Calculated properties

crystal & space group & case & method & net magnetic moment μ [μ_B/atom] \\
\hline
CaCs$_4$I$_6$ & R-3c & - & r²SCAN & 0.00 \\
Sc6Ru4FeCo & P4/mmm & +2% uniaxial strain along [100] & optB88-vdW & 0.10 \\